Compound; Space group; Case; Method; Remark; Result
paralstonite BaCaC2O6; -; O_i defect, growth conditions giving the lowest defect formation energy; r2SCAN with HSE06 band edges; -; "defect formation energy of the +1 charge state for EF at the valence band edge 2.24 eV; defect formation energy of the 0 charge state for EF at the valence band edge 2.77 eV; defect formation energy of the -1 charge state for EF at the valence band edge 5.17 eV; defect formation energy of the -2 charge state for EF at the valence band edge 8.56 eV"
tetragonal Zr3Ba4O10; I4/mmm; V_Ba defect, Wyckoff position 4e (0, 0, 0.3), at the chemical potential limit most favorable to the defect; r2SCAN with HSE06 band edges; further charges may be stable; "defect formation energy of the +2 charge state for EF at the valence band edge 3.71 eV; defect formation energy of the 0 charge state for EF at the valence band edge 4.42 eV; defect formation energy of the -1 charge state for EF at the valence band edge 4.62 eV; defect formation energy of the -2 charge state for EF at the valence band edge 5.48 eV"